DFT results

Compound & Symmetry & Case & Functional & Calculated band gap [eV] & experimental value \\
\hline
Nb$_{3}$CoRu$_{2}$Si$_{3}$ & Amm2 & - & DFT-HSE06 & 0.00 & - \\
RbFe$_{2}$SnBr$_{8}$ & P1 & - & r²SCAN+U+rVV10 & 1.53 & - \\
Hf$_{2}$Zr$_{6}$ON & Fm$\bar{3}$m & -1% uniaxial deformation along [110] & AM05 & 0.00 & - \\
K2NiF4-type calcium orthogermanate & - & - & LC-ωPBE & 10.68 & - \\
Sn$_{3}$S$_{2}$Se & Cmcm & - & DFT-r2SCAN & 0.00 & - \\
RaMn$_{2}$As$_{2}$ & I4/mmm & - & DFT-HSE06 & 1.14 & - \\
γ-MoC & P-6m2 & +2% uniaxial strain along [1-100], other dimensions held & DFT-HSE06 & 0.00 & unstrained MoC (phase not stated): band gap 0 eV (a metal, no gap) \\
LaNiNpO$_{6}$ & P$\bar{3}$1c & - & DFT-HSE06 & 2.52 & - \\
BaLu2CuO5 & Pnma & - & DFT-HSE06 & 3.71 & - \\
Sr$_{4}$Cu$_{4}$AsPBi$_{2}$ & P$\bar{6}$m2 & - & M05-2X & 2.53 & - \\
Ta$_{3}$Au$_{3}$Zn$_{3}$Al$_{2}$Ga & P$\bar{1}$ & - & DFT-HSE06 & 0.00 & - \\
KRb5Ag2Br4 & C2/m & -2.25% uniaxial strain along [100] & RS-DDH & 3.27 & - \\